DFT results

Q: What does r2SCAN give for Pt3RhO5 (P1) (remark: the magnetic order is undecided)?
A: The magnetic moment is 0.57 μB/formula unit.

Task: estimate the r2SCAN result for K2Ag2US4 (C2/m) (remark: the magnetic order is undecided).
Answer: magnetic moment 2.00 μB/formula unit